Calculated properties

| formula | symmetry | theory | result |
|---|---|---|---|
| Cd4SeSTe2 | P4/mmm | LDA | unit cell volume (8 atoms) 190.0 Å³; volume per atom 23.75 Å³ |
| CrReO4F2 | P1, #1 | r2SCAN+U | unit cell volume 99.28 Å³; number of formula units Z 1 |
| Ca2MgZnAs2Cl2 | P3m1, #156 | r2SCAN | unit cell volume 198.9 Å³; number of formula units Z 1; volume per atom 24.86 Å³ |
| CdIn16Ge7Te32 | I-4, #82 | PBEsol | unit cell volume 3919 Å³; number of formula units Z 2 |
| CsSr3GeCl3 | Pm-3m, #221 | r2SCAN | unit cell volume (8 atoms) 264.8 Å³ |
| Mg2GaO2(BO3) | Pbam, #55 | r2SCAN | unit cell volume 335.5 Å³; number of atoms in the cell 36; volume per atom 9.320 Å³ |
| CuMg4O5 | C2/m | r2SCAN+U | unit cell volume 564.6 Å³; number of atoms in the cell 60 |
| chalcopyrite zinc silicon arsenide | I-42d, #122 | PBEsol | unit cell volume (Z = 4) 341.2 Å³ |
| A15 Ta3Pt | - | LDA | unit cell volume 133.3 Å³; number of formula units Z 2 |
| Zn2Hf2S5O | P1 | r2SCAN | unit cell volume 193.6 Å³; number of formula units Z 1; volume per atom 19.36 Å³ |
| WOs2Ir | P2/m, #10 | r2SCAN | unit cell volume (8 atoms) 115.5 Å³ |
| La2Co | R-3m, #166 | MACE-MPA-0 (machine-learned potential) | unit cell volume (hexagonal axes) 266.9 Å³; number of atoms in the cell 9; volume per atom 29.65 Å³ |